Co2 Fe1 Se4 (C2/m, no. 12)
functional: r2SCAN+rVV10
net magnetic moment: 0.00 μB per formula unit

Na3Mn2BiO6 (C2)
functional: DFT-PBEsol
net magnetic moment: 0.00 μB per formula unit

Cu1 Mg1 Pd1 (P4mm, no. 99)
functional: DFT-r2SCAN
net moment per formula unit: 0.00 μB

Pd5PbSb (I4/mmm)
functional: DFT (LDA)
net moment: 0.00 μB per formula unit

Hf1 N3 Y2 (Immm, no. 71)
functional: DFT-r2SCAN
magnetic moment: 0.00 μB per formula unit

In1 N3 Sc4 (P6₃/mmc, no. 194)
functional: DFT-r2SCAN
total magnetic moment: 0.00 μB/formula unit

BePtBr6 (C2221)
functional: DFT-r2SCAN
net magnetic moment: 0.00 μB per formula unit

Nb2 O3 (C2/c, no. 15)
functional: DFT-r2SCAN
magnetic moment: 0.00 μB/formula unit